r2SCAN+rVV10 gives Sc4CSeS2 (I4/mmm) a volume of 17.1 Å³ per atom.

r2SCAN predicts that trigonal CeYCu2Si2 (P-3m1) has a volume of 19.5 Å³ per atom.